At the r2SCAN+rVV10 level, SrCaRhZn (R3m) shows an electric field gradient Vzz at Sr of -1.33 ×10²¹ V/m², an asymmetry parameter of the electric field gradient at Sr of 0.00, a modulus of the strontium nuclear quadrupole coupling e²Qq/h of 9.84 MHz, a maximum strontium nuclear quadrupole resonance (NQR) frequency of 1.64 MHz, an electric field gradient Vzz at Ca of 0.04 ×10²¹ V/m² and an electric field gradient Vzz at Rh of 3.59 ×10²¹ V/m².

According to r²SCAN, NaYZrS4 (P2/m) has an electric field gradient Vzz at Zr of -6.94 ×10²¹ V/m², an asymmetry parameter of the electric field gradient at Zr of 0.22, a modulus of the zirconium nuclear quadrupole coupling e²Qq/h of 29.5 MHz and a maximum zirconium nuclear quadrupole resonance (NQR) frequency of 8.77 MHz.

At the r2SCAN+rVV10 level, C12H8CuMo3N4O11 (P-1) shows an electric field gradient Vzz at Cu of -14.3 ×10²¹ V/m², an asymmetry parameter of the electric field gradient at Cu of 0.36, a modulus of the copper nuclear quadrupole coupling e²Qq/h of 75.9 MHz and a maximum copper nuclear quadrupole resonance (NQR) frequency of 38.8 MHz.

According to r2SCAN+U, Cu2NiF6 (C2/c) has an electric field gradient Vzz at Cu of -18.9 ×10²¹ V/m², an asymmetry parameter of the electric field gradient at Cu of 0.33, a modulus of the copper nuclear quadrupole coupling e²Qq/h of 100 MHz, a maximum copper nuclear quadrupole resonance (NQR) frequency of 51.1 MHz, an electric field gradient Vzz at Ni of 1.14 ×10²¹ V/m² and an asymmetry parameter of the electric field gradient at Ni of 0.45.

At the r²SCAN level, YIrAl4 (Cmcm) shows an electric field gradient Vzz at Y of 6.37 ×10²¹ V/m² and an asymmetry parameter of the electric field gradient at Y of 0.19.

At the r²SCAN level, NbV14W (Cmmm) shows an electric field gradient Vzz at Nb of -2.79 ×10²¹ V/m², an asymmetry parameter of the electric field gradient at Nb of 0.15, a modulus of the niobium nuclear quadrupole coupling e²Qq/h of 21.6 MHz, a maximum niobium nuclear quadrupole resonance (NQR) frequency of 3.58 MHz, an electric field gradient Vzz at W of 2.83 ×10²¹ V/m² and an asymmetry parameter of the electric field gradient at W of 0.35.

At the r²SCAN level, BaAu2Al2 (I4/mmm) shows an electric field gradient Vzz at Ba of 2.29 ×10²¹ V/m², an asymmetry parameter of the electric field gradient at Ba of 0.00, a modulus of the barium nuclear quadrupole coupling e²Qq/h of 13.1 MHz, a maximum barium nuclear quadrupole resonance (NQR) frequency of 6.53 MHz, an electric field gradient Vzz at Al of -0.64 ×10²¹ V/m² and an asymmetry parameter of the electric field gradient at Al of 0.00.

At the r2SCAN+rVV10 level, CsLaHgCl6 (P-31c) shows an electric field gradient Vzz at Cl of 6.82 ×10²¹ V/m², an asymmetry parameter of the electric field gradient at Cl of 0.54, a modulus of the chlorine nuclear quadrupole coupling e²Qq/h of 13.5 MHz and a maximum chlorine nuclear quadrupole resonance (NQR) frequency of 7.06 MHz.